Simulation summary

compound & space group & theory & remark & static dielectric constant \\
\hline
B3P2As & Pmm2 & PBEsol & doubtful & 9.7 \\